At the r2SCAN, for the best-conducting or the mean polarisation level, ThRh3C (space group Pm-3m) shows a lowest plasmon excitation energy (polarization-averaged or polarized along the best-conducting direction) of 12.11 eV.
At the r2SCAN, for the best-conducting or the mean polarisation level, ScBe4B (space group P6/mmm) shows a lowest plasmon excitation energy (polarization-averaged or polarized along the best-conducting direction) of 18.45 eV.
At the r2SCAN, for the best-conducting or the mean polarisation level, GaCu2Mg (space group Fm-3m, no. 225) (remark: above a zero of ε1 at 1.71 eV that is too damped to count) shows a lowest plasmon excitation energy (polarization-averaged or polarized along the best-conducting direction) of 14.71 eV.
At the PBE, for the best-conducting or the mean polarisation level, RbSrBi2O6 (space group Fm-3m) (wavelength: 633, thickness: 10) shows a lowest plasmon excitation energy (polarization-averaged or polarized along the best-conducting direction) of 1.40 eV and a photon energy at which the interband ε2 reaches 1 for the best-conducting or the mean polarization of 1.37 eV.
At the r2SCAN, for the best-conducting or the mean polarisation level, AlPd2Y (space group Fm-3m, no. 225) shows a lowest plasmon excitation energy (polarization-averaged or polarized along the best-conducting direction) of 12.88 eV.
At the r2SCAN+rVV10, for the best-conducting or the mean polarisation level, Sr7Tl6I2 (space group I4/mmm) (wavelength: 633, thickness: 10) shows a lowest plasmon excitation energy (polarization-averaged or polarized along the best-conducting direction) of 10.57 eV.
According to r2SCAN, for the best-conducting or the mean polarisation, Ag2LiGe (space group Fm-3m, no. 225) has a lowest plasmon excitation energy (polarization-averaged or polarized along the best-conducting direction) of 2.05 eV.
According to r2SCAN, for the best-conducting or the mean polarisation, PtMgGe (space group Pnma, no. 62) has a lowest plasmon excitation energy (polarization-averaged or polarized along the best-conducting direction) of 17.72 eV.
According to r2SCAN, for the best-conducting or the mean polarisation, Co4ScYSi4 (space group P4/mmm, no. 123) (remark: above a zero of ε1 at 1.95 eV that is too damped to count) has a lowest plasmon excitation energy (polarization-averaged or polarized along the best-conducting direction) of 18.87 eV.
According to r2SCAN, for the best-conducting or the mean polarisation, barium monogermanide (BaGe) (space group Cmcm, no. 63) has a lowest plasmon excitation energy (polarization-averaged or polarized along the best-conducting direction) of 9.36 eV.
According to r2SCAN, for the best-conducting or the mean polarisation, Cd2PdSr (space group Cmcm, no. 63) has a lowest plasmon excitation energy (polarization-averaged or polarized along the best-conducting direction) of 8.18 eV.
At the r2SCAN, for the best-conducting or the mean polarisation level, ZrSBr (space group Pmmn, no. 59) shows a lowest plasmon excitation energy (polarization-averaged or polarized along the best-conducting direction) of 2.26 eV.
According to r2SCAN, for the best-conducting or the mean polarisation, CuLu (space group Pm-3m, no. 221) (remark: above a zero of ε1 at 2.58 eV that is too damped to count) has a lowest plasmon excitation energy (polarization-averaged or polarized along the best-conducting direction) of 11.53 eV.
According to r2SCAN+rVV10, for the best-conducting or the mean polarisation, Bi2Cd2Rb (space group I4/mmm, no. 139) has a lowest plasmon excitation energy (polarization-averaged or polarized along the best-conducting direction) of 1.30 eV.
According to PBEsol, for the best-conducting or the mean polarisation, Zr3Se4 (space group Cmmm, no. 65) (wavelength: 633, thickness: 10) has a lowest plasmon excitation energy (polarization-averaged or polarized along the best-conducting direction) of 19.05 eV.
At the r2SCAN+D4, for the best-conducting or the mean polarisation level, NiAs-type ZrTe (space group P63/mmc) shows a lowest plasmon excitation energy (polarization-averaged or polarized along the best-conducting direction) of 18.08 eV.
At the r2SCAN, for the best-conducting or the mean polarisation level, Cu2BaSb2 (space group P4/nmm, no. 129) shows a lowest plasmon excitation energy (polarization-averaged or polarized along the best-conducting direction) of 12.37 eV.
According to r2SCAN+rVV10, for the best-conducting or the mean polarisation, CuCdSb (space group F-43m) has a lowest plasmon excitation energy (polarization-averaged or polarized along the best-conducting direction) of 11.97 eV.
According to r2SCAN+rVV10, for the best-conducting or the mean polarisation, BaHf2Se4 (space group P2/m) has a lowest plasmon excitation energy (polarization-averaged or polarized along the best-conducting direction) of 1.62 eV.
According to r2SCAN, for the best-conducting or the mean polarisation, ZrScSi3 (space group Pmmn, no. 59) has a lowest plasmon excitation energy (polarization-averaged or polarized along the best-conducting direction) of 17.55 eV.
According to r2SCAN+rVV10, for the best-conducting or the mean polarisation, tetratitanium heptoxide (Ti4O7) (space group C2/m, no. 12) has a lowest plasmon excitation energy (polarization-averaged or polarized along the best-conducting direction) of 2.22 eV.
According to r2SCAN, for the best-conducting or the mean polarisation, MgAg5Zn4 (space group C2/m) has a lowest plasmon excitation energy (polarization-averaged or polarized along the best-conducting direction) of 8.62 eV.
At the r2SCAN, for the best-conducting or the mean polarisation level, AuLiSb (space group F-43m, no. 216) shows a lowest plasmon excitation energy (polarization-averaged or polarized along the best-conducting direction) of 2.48 eV.
At the PBEsol, for the best-conducting or the mean polarisation level, Ag2Pt2ZrCa4 (space group I4/mmm, no. 139) (wavelength: 633, thickness: 10) (remark: above a zero of ε1 at 3.19 eV that is too damped to count) shows a lowest plasmon excitation energy (polarization-averaged or polarized along the best-conducting direction) of 10.66 eV.
At the r2SCAN, for the best-conducting or the mean polarisation level, MoNbIn2S4 (space group Pmm2, no. 25) (wavelength: 633, thickness: 10) (remark: above a zero of ε1 at 1.60 eV that is too damped to count) shows a lowest plasmon excitation energy (polarization-averaged or polarized along the best-conducting direction) of 8.79 eV.
According to r2SCAN, for the best-conducting or the mean polarisation, CuBi (space group Pmma) has a lowest plasmon excitation energy (polarization-averaged or polarized along the best-conducting direction) of 13.16 eV.
According to PBEsol, for the best-conducting or the mean polarisation, PbTl2Ca (space group P4/mmm, no. 123) (wavelength: 532, thickness: 10) has a lowest plasmon excitation energy (polarization-averaged or polarized along the best-conducting direction) of 10.58 eV.
At the r2SCAN, for the best-conducting or the mean polarisation level, Mg2RbSb2 (space group I4/mmm, no. 139) (remark: above a zero of ε1 at 0.82 eV that is too damped to count) shows a lowest plasmon excitation energy (polarization-averaged or polarized along the best-conducting direction) of 3.84 eV.
According to r2SCAN, for the best-conducting or the mean polarisation, PtCa3 (space group Cmcm, no. 63) (wavelength: 633, thickness: 10) has a lowest plasmon excitation energy (polarization-averaged or polarized along the best-conducting direction) of 9.91 eV.
At the PBE, for the best-conducting or the mean polarisation level, WRePt2 (space group P4/mmm) (wavelength: 633, thickness: 10) shows a lowest plasmon excitation energy (polarization-averaged or polarized along the best-conducting direction) of 13.73 eV.
At the r2SCAN+rVV10, for the best-conducting or the mean polarisation level, Hg2Hf3B4 (space group P-3m1, no. 164) shows a lowest plasmon excitation energy (polarization-averaged or polarized along the best-conducting direction) of 18.82 eV.
At the r2SCAN, for the best-conducting or the mean polarisation level, Os2LuSi2 (space group I4/mmm, no. 139) (remark: above a zero of ε1 at 2.38 eV that is too damped to count) shows a lowest plasmon excitation energy (polarization-averaged or polarized along the best-conducting direction) of 21.49 eV.